Simulation summary

At the r2SCAN+rVV10 level, Ba4 Cl1 Se3 (I4/mmm) shows a convex hull distance ΔE_hull of 7 meV per atom, an E_coh of 4.66 eV atom⁻¹, a Fermi-level density of states of 0.27 per eV per atom, a Sommerfeld constant without mass enhancement of 5.20 mJ/(mol K²) and a D_calc of 4.91 g/cm³.
At the r²SCAN level, Ba3 O4 Zn1 (R-3c) shows a phonon entropy Sph(50 K) of 30.4 J/(mol K), a phonon entropy Sph(100 K) of 91.2 J/(mol K), a phonon entropy Sph(200 K) of 188.0 J/(mol K), a phonon entropy Sph(298 K) of 256.0 J/(mol K), a phonon entropy Sph(600 K) of 387.2 J/(mol K) and a phonon entropy Sph(1000 K) of 487.2 J/(mol K).
At the r²SCAN level, Mg4 Pd3 Rh1 (R-3m) shows a convex hull distance ΔE_hull of 2 meV per atom, an E_coh of 3.76 eV atom⁻¹, a Fermi-level density of states of 0.23 per eV per atom, a Sommerfeld constant without mass enhancement of 4.40 mJ/(mol K²) and a D_calc of 7.03 g/cm³.
According to r2SCAN+rVV10, amorphous Hf54Nb24Zr22 oxide (remark: a learned potential made the glass) has a vibrational contribution to the entropy at 300 K of 2.36 k_B per atom and a zero-point vibrational energy of 69.2 meV per atom.
According to r²SCAN, Ge1 Te2 Zr6 (P-62m) has a convex hull distance ΔE_hull of 38 meV per atom, an E_coh of 5.45 eV atom⁻¹, a Fermi-level density of states of 0.70 per eV per atom, a Sommerfeld constant without mass enhancement of 14.76 mJ/(mol K²), a D_calc of 7.42 g/cm³ and a formation energy per atom including spin-orbit coupling of -0.721 eV atom⁻¹.
At the r²SCAN level, C1 La1 N1 Rh1 (P4/nmm) shows a convex hull distance ΔE_hull of 63 meV per atom, an E_coh of 6.16 eV atom⁻¹, a Fermi-level density of states of 0.30 per eV per atom, a Sommerfeld constant without mass enhancement of 2.84 mJ/(mol K²) and a D_calc of 8.17 g/cm³.
At the r²SCAN level, Ir5 Mo3 (Amm2) shows a convex hull distance ΔE_hull of 3 meV per atom, an E_coh of 6.92 eV atom⁻¹, a Fermi-level density of states of 0.62 per eV per atom, a Sommerfeld constant without mass enhancement of 11.60 mJ/(mol K²), a D_calc of 17.82 g/cm³ and a formation energy per atom including spin-orbit coupling of -0.353 eV atom⁻¹.
At the r²SCAN level, Cu7Ag (P4/mmm) shows a heat capacity at constant volume (50 K) of 55.2 J/(mol K), a heat capacity at constant volume (100 K) of 130.4 J/(mol K), a heat capacity at constant volume (200 K) of 177.6 J/(mol K), a heat capacity at constant volume (298 K) of 188.8 J/(mol K), a heat capacity at constant volume (600 K) of 196.8 J/(mol K) and a heat capacity at constant volume (1000 K) of 198.4 J/(mol K).